Computed values

According to r2SCAN meta-GGA, MgRh2B (Pmma) has an interband ε2 (0.5 eV) of 36, an interband ε2 (0.75 eV) of 29, an interband ε2 (1 eV) of 24, an interband ε2 (1.25 eV) of 18, an interband ε2 (1.5 eV) of 17 and an interband ε2 (2 eV) of 16. According to r²SCAN+rVV10, Ta2S5 (C2/m) has a density of 5.75 g/cm³, an energy above competing phases of 22 meV/atom and a cohesive energy of 5.63 eV/atom. According to r²SCAN+D3(BJ), N substituting for O in TeOF2 (Pca21) (25% N) has a net spin moment of the cell of 1 μB and a largest spin moment on one atom of 0.329 μB. According to r2SCAN meta-GGA, KInGe2O6 (C2/c) has an electronic permittivity of 3.28, an ionic permittivity of 4.57, a refractive index of 1.81, a birefringence of 0.029, a reflectance below the gap of 0.083 and an electronic polarisability of 13.8 Å³ per formula unit. At the r2SCAN meta-GGA level, ZrPd2Bi (P4/mmm) shows a resistivity times mean free path along worst axis of 28.3 ×10⁻¹⁶ Ω m². At the r2SCAN meta-GGA level, a neutral O vacancy in SrGe(BO3)2 (R-3) (O-rich) shows a defect formation energy of 5.67 eV. At the r2SCAN meta-GGA level, AgCu3O2 (R-3m) shows a hole mass (in the ab plane) of 0.90 m_e and a hole mass (along c) of 1.4 m_e. According to r²SCAN with HSE06 band edges, a sulfur vacancy (VS) in Ag7PS6 (P213) (site 4a at 0.97 0.97 0.97, in the growth that favours it most) has a formation energy with Fermi level at valence band top (charge +2) of -0.43 eV, a formation energy with Fermi level at valence band top (charge 0) of 0.78 eV, a formation energy with Fermi level at valence band top (charge -1) of 3.09 eV and a formation energy with Fermi level at valence band top (charge -2) of 4.97 eV. At the HSE06 hybrid DFT level, Pb2Cd2S3Te (Cm) (+1.6% uniaxial strain along [010], other dimensions held) shows a computed smallest direct gap of 1.773 eV, an energy relative to the unstrained cell of 2.135 meV/atom and a uniaxial stress, positive in tension of 1.599 GPa. According to r²SCAN+rVV10 shifted to the HSE06 gap, KSbTe2S6 (R3) has a refractive index at 589 nm (across c) of 3.93 and a refractive index at 589 nm (along c) of 3.21. At the HSE06 hybrid DFT level, InAl3P3Sb (Pmm2) (on the lattice of GaAl3P3Sb) shows a computed band gap of 1.38 eV. At the r2SCAN meta-GGA level, ZrIrZnIn (F-43m) (+2% uniaxial strain along [110], other dimensions held) (remark: without LO-TO splitting) shows a top optical phonon of 189 cm⁻¹. At the r²SCAN+rVV10 level, Tl2Po5 (C2/m) shows a resistivity times mean free path along worst axis of 48.2 ×10⁻¹⁶ Ω m². At the r²SCAN+rVV10 with HSE06 band edges level, Sc vacancy in Sc2GeSe4 (Fd-3m) shows a transition level above valence band (0/-1) of 0.01 eV, a transition level below conduction band (0/-1) of 1.23 eV, a transition level above valence band (-1/-3) of 0.30 eV and a transition level below conduction band (-1/-3) of 0.95 eV. At the HSE06 hybrid DFT level, a random alloy of Lu2Ti1.8Sn0.2O7 (Fd-3m) (remark: The cell didn't keep the structure that is given, since the atoms of one kind of site moved 0.20 Å together, so its values are those of a distorted form) shows a computed band gap of 4.58 eV. According to r2SCAN meta-GGA, a Sc3Hf2B4N3(10-18) slab (P63mc) has a surface energy of 2.66 J/m².